Calculated properties

We ran r2SCAN meta-GGA on Hf3Rh2Cu (P4/mmm) and found that its plasma frequency is 4.66 eV, its rms Fermi velocity is 4.52 ×10⁵ m/s, its resistivity times mean free path is 11.1 ×10⁻¹⁶ Ω m², its lowest plasma frequency is 2.34 eV, its highest plasma frequency is 5.46 eV and its resistivity times mean free path along best axis is 8.11 ×10⁻¹⁶ Ω m².